TaTe2H in R3m; HSE06+D3; conventional cell volume (hexagonal axes, Z = 3) 241.0 Å³
Ca3In2Al in Cmmm; BEEF-vdW; conventional cell volume (Z = 2) 340.4 Å³
Ca2ZnP2 in Cmc21; LAK; conventional cell volume 447.2 Å³; number of atoms in the cell 20; volume per atom 22.36 Å³
AuBiO2 in P4mm; PBE+D4; conventional cell volume (Z = 1) 62.34 Å³; volume per atom 15.58 Å³
Cs2HgO2 in I4/mmm; DFT-PBE; conventional cell volume 299.2 Å³; number of atoms in the cell 10
TaIrCo in P63/mmc; optB88-vdW; conventional cell volume (Z = 2) 84.96 Å³; volume per atom 14.16 Å³
Ru in Cmcm; HSEsol+SOC; conventional cell volume 51.86 Å³; number of atoms in the cell 4; volume per atom 12.97 Å³
Lu2GaAlO6 in R3; PBE+D3; conventional cell volume (hexagonal axes) 327.3 Å³; number of formula units Z 3